Calculated properties

BaAg$_2$Zn$_3$ (P6/mmm) | r²SCAN | field gradient Vzz (Zn) 3.35 ×10²¹ V/m² | field gradient's asymmetry (Zn) 0.87 | quadrupole coupling size (Zn) 9.88 MHz | highest NQR line (Zn) 2.67 MHz
AgLa3N (Pnma, #62) | r2SCAN+rVV10 | resistivity times mean free path along worst axis 41.3 ×10⁻¹⁶ Ω m²
CrRu$_5$ (Cmmm) | r²SCAN | elastic Debye temperature 530.8 K
TbO(OH) (P2$_1$/m), hole-type charge carriers | r2SCAN with spin–orbit coupling | highest power factor over relaxation time (300 K) 8.0 ×10¹⁰ W/(m K² s) | highest power factor over relaxation time (600 K) 20 ×10¹⁰ W/(m K² s) | highest power factor over relaxation time (900 K) 38 ×10¹⁰ W/(m K² s)
TiCr$_2$ (Fd$\bar{3}$m), +3% biaxial strain in the (001) plane | MACE-MPA-0 (machine-learned potential) | lowest optical phonon at the zone centre (negative if imaginary) 169.9 cm⁻¹
Zn6GeO8 (P-42m) | r²SCAN | net moment 0.00 μB/atom
normal spinel MnGa$_2$O$_4$ | r2SCAN+U | net moment 0.00 μB/atom
LaMg$_2$Sb$_2$ (Cmcm) | HSE06 | computed band gap 0.00 eV
Y$_3$Mg$_4$Ni$_4$ (Immm) | r²SCAN | electrons per atom (filled shells, Y 4d) 2.4 | band centre from the Fermi level (filled shells, Y 4d) -1.99 eV | electrons per atom (filled shells, Ni 3d) 9.0 | band centre from the Fermi level (filled shells, Ni 3d) -1.67 eV
CdSiP2 (I-42d), +2% biaxial strain in the (100) plane, other dimensions held | r²SCAN (remark: without LO-TO splitting) | top optical phonon 452 cm-1
KGeI$_2$Cl (P2$_1$/m) | r2SCAN+rVV10 | field gradient Vzz (Cl) 16.0 ×10²¹ V/m² | field gradient's asymmetry (Cl) 0.11 | quadrupole coupling size (Cl) 31.7 MHz | highest NQR line (Cl) 15.9 MHz
BeZnPb$_2$Sb$_2$As$_2$ (P1) | optPBE-vdW | volume 29.2 Å³/atom
CaZnSnO$_4$ (Imma) | r2SCAN shifted to the HSE06 gap | onset of direct absorption at 1 per μm 4.59 eV | computed onset above band gap 1.23 eV | onset of direct absorption at 10 per μm 5.23 eV | direct absorption at 589 nm 0.00 per μm | efficiency of an ideal solar cell 0.5 μm thick by direct absorption 0.1 %
cubic SrF$_2$, at 300 K | r²SCAN | median free path (heat carriers) 21 nm | median speed (heat carriers) 2.8 km/s | median lifetime (heat carriers) 7.3 ps
HoNiSb (F-43m), electrons | r2SCAN with spin–orbit coupling (remark: The undoped crystal's own electrons and holes change the coefficient by 10 μV/K or more up to 10¹⁹ per cm³ at 600 K and up to 10²⁰ at 900 K, and the second set's often at heavier doping and lower temperature too. Those values, of which some even have their sign reversed, hang on the gap, and on giving electrons and holes the same relaxation time. In the DFT code and without spin-orbit coupling, HSE06 gives these bands a gap of 0.44 eV) | highest power factor over relaxation time (300 K) 23 ×10¹⁰ W/(m K² s) | highest power factor over relaxation time (600 K) 58 ×10¹⁰ W/(m K² s) | highest power factor over relaxation time (900 K) 97 ×10¹⁰ W/(m K² s)
K2SnO2 (P212121), holes | HSE06 with spin–orbit coupling | Seebeck coefficient at 900 K (doping 1e+18 per cm³) 710 μV/K | Seebeck coefficient at 900 K (doping 1e+19 per cm³) 512 μV/K | Seebeck coefficient at 900 K (doping 1e+20 per cm³) 316 μV/K | Seebeck coefficient at 900 K (doping 1e+21 per cm³) 132 μV/K
Zr$_4$GaC$_3$ (P6$_3$/mmc), (10$\bar{1}$0) surface plane | r²SCAN | work function 3.43 eV
Ca$_2$Pt$_4$Ga$_3$ (Cmce) | r²SCAN | nearest neighbours (Pt–Ga) 2.54 Å | nearest neighbours (Ca–Pt) 2.97 Å
Si (P2$_1$/m) | r²SCAN | energy above hull 94 meV/atom | cohesive energy 4.57 eV/atom | density 2.25 g/cm³; vs measured: Si (Fd-3m): cohesive energy = 446 kJ/mol (0 K); Si (diamond type, Fd-3m): density = 2.33 g/cm³
Ta2AlC on AlGaN2(10-10) | r²SCAN | interface energy -0.09 J/m²
CuSbS (Pmn2$_1$) | r²SCAN | shear modulus 23.3 GPa | Young's modulus 63.6 GPa | Poisson ratio 0.36 | density 6.12 g/cm³ | hydrostatic bulk modulus 76.5 GPa | universal anisotropy index 0.53
NbTa$_2$NiAl$_8$ (Fmmm) | PBEsol | density of states within about 0.4 eV of the Fermi level 0.495 states/eV per atom
SrGa$_4$Al$_2$ (Immm) | r²SCAN | mean Bader basin volume (Sr) 18.6 Å³ | mean Bader basin volume (Ga) 24.7 Å³ | mean Bader basin volume (Al) 13.9 Å³
Be$_2$Zn$_3$SSe$_4$ (Cm) | PET-MAD-S 1.6+D3(BJ) (machine-learned potential) (remark: without LO-TO splitting) | top optical phonon 553 cm-1